Simulation summary

compound  symmetry  system  method  remark  result
Cu3AsSe2S2  Fmm2  free carriers (electrons)  r2SCAN + SOC  The undoped crystal's own electrons and holes change the coefficient by 10 μV/K or more up to 10²⁰ per cm³ at 300 K, up to 10²¹ at 600 K and up to 10²¹ at 900 K, and the second set's often at heavier doping and lower temperature too. Those values, of which some even have their sign reversed, hang on the overlap, and on giving electrons and holes the same relaxation time. r2SCAN can close a real gap  maximum power factor per unit relaxation time (PF/τ) at 300 K 1.6 ×10¹⁰ W/(m K² s); maximum power factor per unit relaxation time (PF/τ) at 600 K 2.9 ×10¹⁰ W/(m K² s); maximum power factor per unit relaxation time (PF/τ) at 900 K 1.1 ×10¹⁰ W/(m K² s)
P6/mmm VB2(10-11) on Fm-3m PbTe(111)  -  -  r2SCAN+rVV10  -  shortest interfacial contact distance 2.79 Å
NbS2Cl2  C2/m  on the r2SCAN+rVV10 structure  LC-ωPBE  -  computed direct gap Eg^dir 7.47 eV
CoNi7Si8  P-1  (-111)-oriented surface  RPBE  -  DFT (RPBE) adsorption energy for O* -1.27 eV
BiZn2SbO6  R3  -  r²SCAN  -  elastic constant C11 256 GPa; elastic constant C12 122 GPa; elastic constant C13 76.9 GPa; elastic constant C33 103 GPa; elastic constant C44 47.2 GPa; elastic constant C14 -3.7 GPa
Mo4GaS8  F-43m  Se replacing S (Se_S) (3-fold site), 12.5% Se  GGA-PBEsol  -  spin polarization near the Fermi level -4.28 %; net magnetic moment of the simulation cell (spin only) 0.418 Bohr magnetons; max. atomic spin moment ms 0.075 Bohr magnetons
Sc2Se2S  C2/m  interstitial Ag atom (Ag_i)  the study of a defect (r2SCAN, against HSE06's band edges)  -  defect formation energy at mid-gap under the most favorable growth conditions 0.30 eV; interstitial formation energy at mid-gap (elemental reference) 0.30 eV
LaGd5IrSe2  Amm2  -  MACE-MPA-0 (machine-learned potential)  -  bulk modulus 61 GPa
Cu3GeSe3S  Cm  -  r²SCAN  -  dNN(Cu–S) 2.25 Å; dNN(Ge–S) 2.29 Å; dNN(Cu–Se) 2.38 Å
Hf2SnSe6  -  neutral Se vacancy defect (Vac_Se) in a sheet, 36-atom cell  GGA-PBEsol  -  ionization potential 5.76 eV
orthorhombic Sb2Se3(100)/tetragonal SnO2(100) stack  -  -  r2SCAN+rVV10 with HSE06 band edges  -  valence-band edge of Sb2Se3 above that of SnO2 2.76 eV; conduction-band edge of Sb2Se3 above that of SnO2 1.25 eV
Mg2MnSe3  Imm2  -  r2SCAN+rVV10  -  elastic constant C44 23.5 GPa; elastic constant C55 23.6 GPa; elastic constant C66 9.2 GPa
Bi12SnO20  I23  -  r²SCAN  -  rms vibrational amplitude of bismuth along a single axis at T = 0 K 0.033 Å; rms vibrational amplitude of tin along a single axis at T = 0 K 0.035 Å; rms vibrational amplitude of oxygen along a single axis at T = 0 K 0.063 Å
InAlTe3  Cc  -  r2SCAN and r2SCAN+rVV10  signs depend on the cell's orientation  ionic contribution to the Pockels coefficient r33 6.11 pm/V; ionic contribution to the Pockels coefficient r11 -0.48 pm/V; ionic contribution to the Pockels coefficient r62 0.83 pm/V; ionic contribution to the Pockels coefficient r21 0.64 pm/V; ionic contribution to the Pockels coefficient r23 -0.98 pm/V; ionic contribution to the Pockels coefficient r42 -1.20 pm/V
AgB2AsO6  C2/c  -  r2SCAN+rVV10  -  computed direct gap Eg^dir 2.20 eV
V5Mo  C2/m  -  r2SCAN+rVV10  -  DOS within ~0.2 eV of EF 1.363 states/eV per atom
GdRu2Si2  I4/mmm  -  GGA-PBEsol  -  EPC constant λ for minority-spin electrons 0.29; minority-spin transport electron-phonon coupling constant 0.30
V3Ru2Pt3  Immm  -  r²SCAN  -  Vzz(Ru) -1.61 ×10²¹ V/m²; asymmetry parameter η of the Ru EFG tensor 0.09; magnitude of the Ru quadrupole coupling constant 17.9 MHz; frequency of the uppermost Ru NQR line 5.37 MHz
In5AlP6  Pm  -  r2SCANh  -  computed band-gap energy 1.88 eV
GaPbIO6  P312  (11-20)-oriented surface, 7.8 Å film  r²SCAN  -  E_vac − E_CBM 5.11 eV
Cs2TcF6  P-3m1  -  r²SCAN  -  specific heat at constant volume at 298 K 0.409 kJ/(kg K)
IrPt2Al3  Fmmm  -  r²SCAN  -  DOS within ~0.4 eV of EF 0.206 states/eV per atom
La2Pd3Ga  Fmmm  -  r²SCAN  -  unscreened Drude plasma energy 3.34 eV; lowest bare plasma energy over all polarisations 3.04 eV; energy of the lowest-lying plasmon 10.97 eV; plasmonic quality factor −ε1/ε2 at 633 nm 0.19; solar absorptance αs (opaque) 42 %; daylight transmission at 10 nm thickness 36 %
Ni3Si2  P2_1/m  -  r²SCAN  -  net magnetization 0.00 μB/atom